Compound, Symmetry, Case, Theory, Remark, Result, lab value
Zr2N2S, P-3m1, -1% biaxial strain in the (0001) plane, GGA-PBEsol, -, orientationally averaged effective hole mass (harmonic average) 0.407 m_e; G_VRH 86.05 GPa; E_Hill 222.8 GPa; C11 306.3 GPa; C12 163.9 GPa, -
rhombohedral AlInN2, "R3m, #160", -, revPBE+D3(BJ), -, orientationally averaged effective hole mass (harmonic average) 0.364 m_e, -
zinc telluride, -, -, GGA-PBE, -, orientationally averaged effective hole mass (harmonic average) 0.179 m_e, hole mass = 0.65 m_e (298 K)
tetragonal Al2PSb, "P-4m2, #115", "under uniaxial strain of +1.5% in the [001] direction, other dimensions fixed", PBE+D3, -, orientationally averaged effective hole mass (harmonic average) 0.235 m_e, -
tetragonal Al2InP3, "I-4m2, #119", -, GGA-PBEsol, -, orientationally averaged effective hole mass (harmonic average) 0.284 m_e, -
cubic BaHfO6SrTi, "F-43m, #216", -, SCAN, doubtful, orientationally averaged effective hole mass (harmonic average) 1.216 m_e, -
rhombohedral aluminium sulphide, "R-3c, #167", -, rSCAN, -, orientationally averaged effective hole mass (harmonic average) 0.715 m_e, -
antifluorite disodium sulfide, -, -, GGA-PBE, doubtful, orientationally averaged effective hole mass (harmonic average) 0.986 m_e, -
trigonal BaMg2Sb2, "P-3m1, #164", -, LDA (VWN), -, orientationally averaged effective hole mass (harmonic average) 0.221 m_e, -
tetragonal CaO6SrTiZr, "P-42c, #112", -, LDA, -, orientationally averaged effective hole mass (harmonic average) 1.100 m_e, -
tetragonal Cd3S2Se, "I-4m2, #119", -, mBJ, -, orientationally averaged effective hole mass (harmonic average) 0.515 m_e, -
Al4P3As, R3m, -, r²SCAN, -, orientationally averaged effective hole mass (harmonic average) 0.363 m_e, -